compound; symmetry; case; method; band gap of the r2SCAN starting point for G0W0 [eV]
inverse trirutile Cr2WO6; P42/mnm; start: r²SCAN; DFT (r²SCAN); 1.22